Calculated properties

At the r²SCAN level, Ba2Zn3InGe4 [P-4m2] shows a compression modulus of 58 GPa.

According to r2SCAN+rVV10 with HSE06 band edges, P63mc ZnO(11-20) on P63/mmc K3P(10-10) has a ΔEv (ZnO relative to K₃P) of -2.35 eV and a ΔEc (ZnO relative to K₃P) of -0.702 eV.